compound & space group & case & method & remark & result \\
\hline
MgMn$_{2}$Ga$_{2}$ & P4/mbm & - & r2SCAN & - & orbital-resolved DOS at E$_{F}$ for Mn 3d (eV⁻¹ per Mn atom) 0.27; orbital-resolved DOS at E$_{F}$ for Ga 4s (eV⁻¹ per Ga atom) 0.037; orbital-resolved DOS at E$_{F}$ for Ga 4p (eV⁻¹ per Ga atom) 0.16 \\
FeCo$_{3}$Ga$_{4}$(001) & P4/mmm & a half-occupied layer of Ga termination above Fe and, on the other side, a half-occupied layer of Ga termination above Co, Ga, Co, Ga and Co & r2SCAN & - & average surface energy 2.00 J/m2; mean direction-averaged surface stress (tensile positive) 1.4 N/m \\
V$_{2}$MoO$_{8}$(010)/RbTmS$_{2}$(10$\bar{1}$4) junction & - & - & r²SCAN+rVV10 & - & work of separation 0.95 J/m2; shortest interatomic distance across the interface 2.26 angstrom; interface dipole Δ 1.28 eV \\
ordered InSe$_{0.75}$S$_{0.25}$ & R3m & ε_[11$\bar{2}$0] = +1%, uniaxial & RS-DDH & - & theoretical minimum direct energy gap 1.221 eV \\
Sc3GaC & Pm-3m & holes & r²SCAN + spin-orbit coupling & The undoped crystal's own electrons and holes change the coefficient by 10 μV/K or more up to 10²⁰ per cm³ at 300 K, up to 10²⁰ at 600 K and up to 10²¹ at 900 K, and the second set's often at heavier doping and lower temperature too. Those values, of which some even have their sign reversed, hang on the overlap, and on giving electrons and holes the same relaxation time. r2SCAN can close a real gap. HSE06 gives these bands no gap & thermoelectric power at 300 K and a carrier density of 1e+18 cm⁻³ -34 μV K⁻¹; thermoelectric power at 300 K and a carrier density of 1e+19 cm⁻³ -31 μV K⁻¹; thermoelectric power at 300 K and a carrier density of 1e+20 cm⁻³ -1 μV K⁻¹; thermoelectric power at 300 K and a carrier density of 1e+21 cm⁻³ 55 μV K⁻¹ \\
Ag2HgSnSe2S2 & C2 & - & r²SCAN+rVV10 & - & magnetic moment per atom 0.00 μ_B/atom \\
HfHCl3 & Ima2 & - & r²SCAN+rVV10 shifted to the HSE06 gap & - & refractive index at 589 nm for light polarized along a 1.77; refractive index n along [010] at λ = 589 nm 1.62; n$_{c}$(589 nm) 1.71 \\
TaO$_{2}$(100)/InTaO$_{4}$(010) junction & - & - & r²SCAN+rVV10 & this method failed a lab check: work of separation & work of separation 1.28 J/m2 \\